{"compound": "Ca11Si4O18S", "space_group": "I4/mmm", "method": "r²SCAN", "bulk modulus B [GPa]": 109}
{"compound": "Ba2BiInO6", "space_group": "Fm-3m", "method": "r²SCAN", "bulk modulus B [GPa]": 130}